DFT results

Crystal, Space group, Theory, Debye temperature θD [K], experiment
rock-salt LaN, Fm-3m, r²SCANh, 414, "Debye temperature 300 K (B1, calorimetric, computed per mole of metal atoms only, low-temperature specific heat)"